DFT results

Formula & Space group & Case & Method & Remark & Result & experimental value \\
\hline
Mg2MnNbN4 & P2/m & - & r2SCAN meta-GGA & - & calculated density 5.20 g/cm^3 & - \\
Si2N2O & Cmc21, #36 & F(O)-P(Si) associate & HSE06 hybrid DFT & the host may rearrange around F_O(0) & complex binding energy ((F(O)-P(Si))^+1 from F(O)^0 + P(Si)^+1, positive = bound) 1.17 eV & - \\
Ni34Zr3O40 & I4/mmm & - & r2SCAN+U & - & calculated density 6.46 g/cm^3; energy above the lowest-energy combination of other phases 87 meV atom⁻¹ & - \\
BaCa2Mg2Sn2 & R-3m & (10-11) surface, 8.7 Å film & HSE06 hybrid DFT & doubtful: it includes the strain energy of another functional's geometry & E_surf 0.7 J m-2 & - \\
Al3CuIr2ZrHf2 & Amm2, #38 & - & r2SCAN meta-GGA & - & Zr-site Vzz 8.02 ×10²¹ V/m²; η of the EFG at Zr 0.10 & - \\
Ti2Pd2AlSb & I-42d & Ge on Sb's site & HSE06 hybrid DFT & - & charge-state transition level (0/-1) referenced to the VBM 0.09 eV; charge-state transition level (0/-1) under the CBM 0.78 eV & - \\
Sn2InPtBa & Imm2, #44 & - & PET-MAD-S 1.6 (machine-learned potential) & without LO-TO splitting & top zone-centre optical mode 169 cm-1 & - \\
low-temperature monoclinic BaBiO3 & P21/c & - & r2SCAN meta-GGA & - & formation energy relative to the convex hull 0.0 meV atom⁻¹; atomisation energy per atom 4.56 eV atom⁻¹; calculated density 7.90 g/cm^3; E_form (SOC) -1.897 eV atom⁻¹ & BaBiO3 (orthorhombic): density = 7.88 g/cm³ \\